r2SCAN meta-GGA predicts that BaAg₉Zn₃ (C2/m, #12) has an interband ε2 (0.5 eV) of 103, an interband ε2 (0.75 eV) of 54, an interband ε2 (1 eV) of 41, an interband ε2 (1.25 eV) of 33, an interband ε2 (1.5 eV) of 21 and an interband ε2 (2 eV) of 10.
r2SCAN meta-GGA gives Ba₂InO₄ (I4/mmm, #139) an interband ε2 (3 eV) of 0.02 and an interband ε2 (5 eV) of 0.56.
r2SCAN meta-GGA gives YZr₂Cu₄Ge₄ (Immm, #71) an interband ε2 (3 eV) of 18 and an interband ε2 (5 eV) of 11.
r2SCAN meta-GGA predicts that Cu₃GaS₄ (I-42m, #121) has an interband ε2 (3 eV) of 0.27 and an interband ε2 (5 eV) of 4.4.
r2SCAN meta-GGA gives SrPdAuIn₂ (P4/nmm, #129) an interband ε2 (3 eV) of 5.5 and an interband ε2 (5 eV) of 4.7.
r2SCAN+rVV10 predicts that NaI2 (C2/c) has an interband ε2 (3 eV) of 0.13 and an interband ε2 (5 eV) of 0.03.
r2SCAN meta-GGA gives Sc₆Co₇Al₁₆ (Fm-3m, #225) an interband ε2 (3 eV) of 13 and an interband ε2 (5 eV) of 12.
r2SCAN meta-GGA gives NiPdTe₂ (P-1, #2) an interband ε2 (0.5 eV) of 57, an interband ε2 (0.75 eV) of 41, an interband ε2 (1 eV) of 33, an interband ε2 (1.25 eV) of 28, an interband ε2 (1.5 eV) of 23 and an interband ε2 (2 eV) of 13.
r2SCAN meta-GGA gives Y3Ru2Hg (P4/mmm) an interband ε2 (0.5 eV) of 49, an interband ε2 (0.75 eV) of 23, an interband ε2 (1 eV) of 24, an interband ε2 (1.25 eV) of 18, an interband ε2 (1.5 eV) of 16 and an interband ε2 (2 eV) of 15.
r2SCAN meta-GGA predicts that Sc₂FeCu (P4/mmm, #123) has an interband ε2 (0.5 eV) of 24, an interband ε2 (0.75 eV) of 19, an interband ε2 (1 eV) of 20, an interband ε2 (1.25 eV) of 17, an interband ε2 (1.5 eV) of 18 and an interband ε2 (2 eV) of 11.
r2SCAN meta-GGA gives MgPt6Zn8 (R-3) an interband ε2 (0.5 eV) of 78, an interband ε2 (0.75 eV) of 58, an interband ε2 (1 eV) of 36, an interband ε2 (1.25 eV) of 27, an interband ε2 (1.5 eV) of 18 and an interband ε2 (2 eV) of 11.
r2SCAN meta-GGA predicts that TaRhPt₂ (Amm2, #38) has an interband ε2 (3 eV) of 31 and an interband ε2 (5 eV) of 11.
r2SCAN meta-GGA predicts that Co₂NiZn (P4mm, #99) has an interband ε2 (0.5 eV) of 94, an interband ε2 (0.75 eV) of 86, an interband ε2 (1 eV) of 68, an interband ε2 (1.25 eV) of 53, an interband ε2 (1.5 eV) of 34 and an interband ε2 (2 eV) of 20.
r2SCAN meta-GGA gives BaAg₂Au (R-3m, #166) an interband ε2 (3 eV) of 5.0 and an interband ε2 (5 eV) of 5.7.
r2SCAN meta-GGA gives PtAsO₄ (I4₁md, #109) an interband ε2 (0.5 eV) of 27, an interband ε2 (0.75 eV) of 16, an interband ε2 (1 eV) of 12, an interband ε2 (1.25 eV) of 10, an interband ε2 (1.5 eV) of 5.6 and an interband ε2 (2 eV) of 7.8.
r2SCAN meta-GGA gives Y₃P₂Te (P-3m1, #164) an interband ε2 (0.5 eV) of 0.24, an interband ε2 (0.75 eV) of 1.5, an interband ε2 (1 eV) of 15, an interband ε2 (1.25 eV) of 9.5, an interband ε2 (1.5 eV) of 5.0 and an interband ε2 (2 eV) of 4.1.
r2SCAN+rVV10 gives La₄GaTeS₂ (P2/m, #10) an interband ε2 (3 eV) of 4.4 and an interband ε2 (5 eV) of 7.4.
r2SCAN meta-GGA predicts that TaMnRuGa (F-43m, #216) has an interband ε2 (0.5 eV) of 48, an interband ε2 (0.75 eV) of 41, an interband ε2 (1 eV) of 25, an interband ε2 (1.25 eV) of 19, an interband ε2 (1.5 eV) of 21 and an interband ε2 (2 eV) of 21.
r2SCAN meta-GGA gives Mg2ScTa3N6 (C2/m) an interband ε2 (0.5 eV) of 14, an interband ε2 (0.75 eV) of 13, an interband ε2 (1 eV) of 13, an interband ε2 (1.25 eV) of 18, an interband ε2 (1.5 eV) of 7.9 and an interband ε2 (2 eV) of 2.8.
r2SCAN meta-GGA predicts that HfWGa (Pmmn, #59) has an interband ε2 (0.5 eV) of 50, an interband ε2 (0.75 eV) of 44, an interband ε2 (1 eV) of 31, an interband ε2 (1.25 eV) of 26, an interband ε2 (1.5 eV) of 22 and an interband ε2 (2 eV) of 18.
r2SCAN meta-GGA gives Au5ZnSn (P4/mmm) an interband ε2 (3 eV) of 5.9 and an interband ε2 (5 eV) of 5.0.
r2SCAN+rVV10 predicts that LaHoPdTe3 (P21/m) has an interband ε2 (3 eV) of 12 and an interband ε2 (5 eV) of 9.3.
r2SCAN+U gives Mn2ScO6 (P-31m) an interband ε2 (3 eV) of 2.6 and an interband ε2 (5 eV) of 8.8.
r2SCAN meta-GGA predicts that Fe₆CoAl (P4/mmm, #123) has an interband ε2 (3 eV) of 14 and an interband ε2 (5 eV) of 5.6.
r2SCAN meta-GGA predicts that Ti₃Pt₄ (R-3, #148) has an interband ε2 (0.5 eV) of 78, an interband ε2 (0.75 eV) of 53, an interband ε2 (1 eV) of 40, an interband ε2 (1.25 eV) of 39, an interband ε2 (1.5 eV) of 30 and an interband ε2 (2 eV) of 23.
r2SCAN meta-GGA predicts that Ni₅Cu (P4/mmm, #123) has an interband ε2 (3 eV) of 10 and an interband ε2 (5 eV) of 3.6.
r2SCAN meta-GGA predicts that LaPdCuP₂ (I-4m2, #119) has an interband ε2 (3 eV) of 13 and an interband ε2 (5 eV) of 7.9.
r2SCAN meta-GGA gives Y6Mg5Au (Cmmm) an interband ε2 (3 eV) of 9.1 and an interband ε2 (5 eV) of 5.3.
r2SCAN meta-GGA predicts that RbAg₂(CO₃)₂ (P-1, #2) has an interband ε2 (0.5 eV) of 13, an interband ε2 (0.75 eV) of 2.7, an interband ε2 (1 eV) of 0.01, an interband ε2 (1.25 eV) of 0.17, an interband ε2 (1.5 eV) of 0.83 and an interband ε2 (2 eV) of 0.88.
r2SCAN meta-GGA gives La3PtIn (C2/m) an interband ε2 (0.5 eV) of 64, an interband ε2 (0.75 eV) of 45, an interband ε2 (1 eV) of 35, an interband ε2 (1.25 eV) of 31, an interband ε2 (1.5 eV) of 26 and an interband ε2 (2 eV) of 18.
r2SCAN meta-GGA gives aluminium (R-3m, #166) an interband ε2 (0.5 eV) of 137, an interband ε2 (0.75 eV) of 114, an interband ε2 (1 eV) of 72, an interband ε2 (1.25 eV) of 79, an interband ε2 (1.5 eV) of 49 and an interband ε2 (2 eV) of 17.
r2SCAN meta-GGA predicts that HoPtSi (Pnma) has an interband ε2 (3 eV) of 12 and an interband ε2 (5 eV) of 9.0.